Q: What does DFT (r2SCAN) give for WIn$_{3}$O$_{6}$ (space group R-3, rhombohedral)?
A: The volume is 17.4 Å³ per atom.

Q: What does hybrid DFT (HSE06) give for Si$_{3}$As$_{4}$ (space group P2$_{1}$/m, monoclinic)?
A: The calculated band gap is 1.77 eV.

Q: What does DFT (r2SCAN) give for Al$_{2}$Y$_{2}$Ge$_{2}$C (space group I4/mmm, tetragonal)?
A: The reflectance (450 nm) is 46 %, the reflectance (550 nm) is 54 %, the reflectance (633 nm) is 54 % and the reflectance (650 nm) is 54 %.

Q: What does r2SCAN+rVV10 give for C$_{16}$H$_{10}$CuF$_{6}$N$_{2}$O$_{2}$ (space group P-1, triclinic)?
A: The energy above hull is 305 meV/atom, the cohesive energy is 5.10 eV/atom and the density is 1.99 g/cm³.

Q: What does DFT (r2SCAN) give for PmSnSbO6 (space group P-31c) (remark: 4f levels left out)?
A: The energy above hull is 11 meV/atom, the density is 6.47 g/cm³ and the formation energy with spin-orbit coupling is -2.318 eV/atom.

Task: estimate the r2SCAN+rVV10 shifted to the HSE06 gap result for AuSe$_{2}$Br$_{6}$ (space group P-1, triclinic).
Answer: refractive index at 589 nm (at 37° from a) 2.10, refractive index at 589 nm (at 53° from b) 2.69 and refractive index at 589 nm (at 40° from b) 3.42

Q: What does r2SCAN+rVV10 give for Na3Li2TlI6 (space group C2/m)?
A: The energy above hull is 35 meV/atom, the cohesive energy is 2.75 eV/atom, the density is 4.43 g/cm³ and the formation energy with spin-orbit coupling is -1.252 eV/atom.

Task: estimate the DFT (r2SCAN) result for K4NaPu3O8 (space group R-3m).
Answer: magnetisation 0.57 T and spin polarisation at Fermi level 100 %

Q: What does DFT (r2SCAN) give for Co$_{6}$VSi (space group P4/mmm, tetragonal)?
A: The colour CIELAB (L*) is 84, the colour CIELAB (a*) is -2, the colour CIELAB (b*) is 5 and the colour CIELAB (C*) is 5.

Task: estimate the DFT (LDA) result for Cu$_{2}$CaCs$_{2}$S$_{4}$ (space group C2/m, monoclinic).
Answer: density of states within about 0.2 eV of the Fermi level 0.738 states/eV per atom

Task: estimate the r2SCAN + SOC result for negative charge carriers (e⁻) in CsCdN$_{3}$O$_{6}$ (space group R3, rhombohedral) (remark: The electrons are so heavy that they may hop rather than move in bands, which the calculation assumes).
Answer: Seebeck coefficient at 300 K (doping 1e+18 per cm³) -855 μV/K, Seebeck coefficient at 300 K (doping 1e+19 per cm³) -656 μV/K, Seebeck coefficient at 300 K (doping 1e+20 per cm³) -458 μV/K and Seebeck coefficient at 300 K (doping 1e+21 per cm³) -259 μV/K

Q: What does DFT (r2SCAN) give for Sc2Ti2N3 (space group C2/m)?
A: The field gradient Vzz (Sc) is 0.88 ×10²¹ V/m², the field gradient's asymmetry (Sc) is 0.21, the quadrupole coupling size (Sc) is 4.68 MHz, the highest NQR line (Sc) is 0.998 MHz, the field gradient Vzz (Ti) is -4.48 ×10²¹ V/m² and the field gradient's asymmetry (Ti) is 0.43.

Q: What does DFT (r2SCAN) give for Pd$_{5}$IrZr$_{6}$ (space group Immm, orthorhombic)?
A: The mean Bader charge (Zr) is 1.55 e, the mean Bader charge (Ir) is -2.26 e and the mean Bader charge (Pd) is -1.40 e.

Q: What does DFT (r2SCAN) give for a (10-10)-oriented surface of Ba$_{3}$Zn$_{3}$TeO$_{14}$P$_{2}$ (space group P321, trigonal) (O-terminated, with Ba beneath)?
A: The calculated gap at face is 3.74 eV.

Q: What does DFT (PBEsol) give for ScLaSe$_{2}$ (space group R3m, rhombohedral)?
A: The bulk modulus is 80 GPa.

Q: What does DFT (r2SCAN) give for shandite-type SnInCo$_{3}$S$_{2}$?
A: The bulk over shear modulus is 1.68, the longitudinal sound speed is 5.29 km/s, the transverse sound speed is 3.05 km/s, the mean sound speed is 3.38 km/s, the Debye temperature is 405 K and the minimum lattice thermal conductivity is 1.0 W/(m K).